DFT results

VTaHf2S4Se4 in C2/m by DFT-r2SCAN → net magnetic moment μ 0.17 μB/atom
Ru2CoNi2Al3 intermetallic in R3m, (11-20) slab, 4.1-Å-thick slab by DFT-r2SCAN → net magnetic moment μ 0.48 μB/atom
Ag2MnO6P in C2/m by r2SCAN+U → net magnetic moment μ 0.20 μB/atom
TlNiB2O6 in R-3 by r2SCAN+U → net magnetic moment μ 0.10 μB/atom
RuLaSbO6 in P312, (11-20) slab, 7.9-Å-thick slab by DFT-r2SCAN → net magnetic moment μ 0.22 μB/atom
Mn2IrAl intermetallic in F-43m by DFT-r2SCAN → net magnetic moment μ 0.00 μB/atom
MnPt5Fe2 intermetallic in I4/mmm by DFT-r2SCAN (remark: not the ground state) → net magnetic moment μ 1.58 μB/atom
lead europium iodide (PbEu2I6) in R-3m by r2SCAN+rVV10 → net magnetic moment μ 1.56 μB/atom
cerium palladium arsenide (CePdAs) in P63/mmc by DFT-r2SCAN → net magnetic moment μ 0.34 μB/atom
magnesium antimonide (MgSb2) in C2/m by r2SCAN+rVV10 → net magnetic moment μ 0.00 μB/atom
MnPt intermetallic in P4/mmm by rMS-RPBEl → net magnetic moment μ 0.00 μB/atom
ScUSe3 in Cmcm by DFT-r2SCAN → net magnetic moment μ 0.00 μB/atom
RaCrS2, (001) film, about 9 Å thick (on the ordered crystal's own axes), with Se for the outermost S by DFT-r2SCAN → net magnetic moment μ 1.00 μB/atom
Sc2OTe2 in C2/m by DFT-r2SCAN → net magnetic moment μ 0.00 μB/atom
sodium barium manganese chloride (Na2BaMnCl8) in P2/m by r2SCAN+U+rVV10 → net magnetic moment μ 0.00 μB/atom
TiAgZnIn intermetallic in P4mm by DFT-r2SCAN → net magnetic moment μ 0.00 μB/atom
rutile VO2 in P42/mnm, +1.5% uniaxial strain along [110] by DFT-PBEsol → net magnetic moment μ 0.33 μB/atom
antiperovskite InLa3N in Pm-3m by DFT-r2SCAN → net magnetic moment μ 0.00 μB/atom
AlGa2Mg6LiTe9 in Cm by r2SCAN+rVV10 → net magnetic moment μ 0.00 μB/atom
RuMgLa2Sr2O8 in P-1 by DFT-r2SCAN → net magnetic moment μ 0.00 μB/atom
Y2InAl intermetallic in Amm2 by DFT-r2SCAN → net magnetic moment μ 0.13 μB/atom
W2Ir3Co3 intermetallic in P-6m2, ε_biax = +1.5% in the (11-20) plane by DFT-r2SCAN → net magnetic moment μ 0.44 μB/atom
ThZrSe6 in Pm by r2SCAN+rVV10 → net magnetic moment μ 0.00 μB/atom
lanthanum zinc oxide (LaZnO) in R-3m by DFT-r2SCAN → net magnetic moment μ 0.00 μB/atom
Fe3Rh4Zn intermetallic in Pmmm by DFT-r2SCAN → net magnetic moment μ 1.71 μB/atom
calcium magnesium telluride (CaMg2Te3) in Pnnm by r2SCAN+rVV10 → net magnetic moment μ 0.00 μB/atom
sodium titanium chromium selenide (Na2TiCrSe4) in P2/m by DFT (LDA) → net magnetic moment μ 0.49 μB/atom
bismuth copper fluoride (Bi2CuF11) in P-1 by DFT-r2SCAN → net magnetic moment μ 0.07 μB/atom
SmB5C in P4mm by PBEsol+SOC → net magnetic moment μ 0.84 μB/atom
cesium copper fluoride (CsCuF3) in I4/mcm by DFT-r2SCAN → net magnetic moment μ 0.00 μB/atom
Mn2B2Sn in Cmmm by DFT-PBEsol → net magnetic moment μ 0.15 μB/atom
cesium neptunium fluoride (Cs3NpF7) in Cm by DFT-r2SCAN → net magnetic moment μ 0.00 μB/atom